| crystal | symmetry | method | result |
|---|---|---|---|
| TiBiFe2O6 | R3 | MACE-MPA-0 (machine-learned potential) | unit-cell volume (hexagonal axes) 366.2 Å³; number of formula units Z 3 |
| Mn2BiAs | P-6m2 | r2SCAN meta-GGA | unit-cell volume (Z = 1) 84.20 Å³; volume per atom 21.05 Å³ |
| TiB | Pnma | DFT (PBE) | unit-cell volume (8 atoms) 85.25 Å³ |
| La5Zn | P4/mmm | r2SCAN meta-GGA | unit-cell volume 206.9 Å³; number of atoms in the cell 6 |
| C40 VSi2 | P6422 | DFT (PBE) | unit-cell volume 114.9 Å³; number of atoms in the cell 9; volume per atom 12.77 Å³ |
| CaAl2Te2Se2 | Pnc2 | DFT (PBEsol) | unit-cell volume 382.5 Å³; number of atoms in the cell 14; volume per atom 27.32 Å³ |
| MgHfO3 | P4mm | DFT (PBEsol) | unit-cell volume 67.87 Å³; number of atoms in the cell 5 |
| TaRhNi | P6_3/mmc | DFT-LDA | unit-cell volume (Z = 2) 80.17 Å³; volume per atom 13.36 Å³ |
| Ti6AlInC2 | Fm-3m | DFT (PBEsol) | unit-cell volume 580.1 Å³; number of atoms in the cell 40 |
| Ge5C3 | P-43m | DFT (PBEsol) | unit-cell volume (8 atoms) 115.3 Å³ |
| ScPd12B6 | Cmc2_1 | r2SCAN meta-GGA | unit-cell volume 999.4 Å³; number of formula units Z 4 |
| KAtBr4 | I4/mcm | r²SCAN+rVV10 | unit-cell volume (24 atoms) 879.6 Å³; volume per atom 36.65 Å³ |